Simulation summary

compound & symmetry & functional & result \\
\hline
MoAg & Cmmm & PBEsol & unit-cell volume 62.99 Å³; number of formula units Z 2 \\
Nb$_{11}$Ta & Immm & GFN1-xTB (tight binding) & unit-cell volume 452.0 Å³; number of atoms in the cell 24 \\
YLaS$_{3}$ & P3m1 & PET-OMat-S (machine-learned potential) & unit-cell volume 126.1 Å³; number of formula units Z 1; volume per atom 25.21 Å³ \\
Al$_{6}$P$_{5}$As & P3m1 & PBEsol & unit-cell volume (Z = 1) 250.1 Å³; volume per atom 20.84 Å³ \\